crystal, space group, case, theory, result
Ag3SrS3, R-3, -, r2SCAN, energy above hull 101 meV/atom; cohesive energy 3.44 eV/atom; states at Fermi level 0.72 per eV per atom; unenhanced Sommerfeld coefficient 11.83 mJ/(mol K²); density 5.17 g/cm³
VMnCoSi, F-43m, "(110) surface, 7.9 Å film", PBEsol+DMFT, electronic heat capacity coefficient γ 10.528 mJ/(mol K²)
Ga2Au2Mg2Ca, R-3m, -, r2SCAN, energy above hull 33 meV/atom; cohesive energy 3.15 eV/atom; states at Fermi level 0.36 per eV per atom; unenhanced Sommerfeld coefficient 5.88 mJ/(mol K²); density 7.18 g/cm³; formation energy with spin-orbit coupling -0.597 eV/atom
PtCaSr3, C2/c, -, r2SCAN+rVV10, energy above hull 38 meV/atom; cohesive energy 3.26 eV/atom; states at Fermi level 0.55 per eV per atom; unenhanced Sommerfeld coefficient 6.50 mJ/(mol K²); density 3.89 g/cm³; formation energy with spin-orbit coupling -0.397 eV/atom